1. Sc2RuPt in P4/mmm: DFT-HSE06 unit cell volume 67.29 Å³, number of formula units Z 1
2. AlCmO3 in R-3c: DFT-r2SCAN unit cell volume (hexagonal axes, 30 atoms) 317.1 Å³, volume per atom 10.57 Å³
3. Cu1 Pt1 in C2: PET-OMat-S (machine-learned potential) unit cell volume (12 atoms) 167.0 Å³
4. Ag2 Au1 Se4 Ti1 Tl1 in P-42m: DFT-HSE06 unit cell volume (Z = 1) 260.6 Å³
5. I5 Na4 Tl1 in Immm: DFT-HSE06 unit cell volume 732.4 Å³, number of atoms in the cell 20
6. Al1 As3 In4 Sb2 in R3m: DFT-r2SCAN unit cell volume (hexagonal axes, 30 atoms) 898.3 Å³, volume per atom 29.94 Å³
7. In3AlP3As in Pmm2: DFT-r2SCAN unit cell volume (8 atoms) 199.7 Å³, volume per atom 24.97 Å³
8. O1 Zn1 in R3m: DFT-PBEsol unit cell volume (hexagonal axes) 212.1 Å³, number of formula units Z 9